compound, symmetry, theory, theoretical band gap [eV]
monoclinic AmS3, P2_1/m, hybrid DFT (HSE06), 0.00
triclinic Y4Zr3O12, P-1, hybrid DFT (HSE06), 5.87
trigonal KTiIO6, P312, hybrid DFT (HSE06), 3.77
La2ZnP, Cmcm, r²SCAN+rVV10, 0.00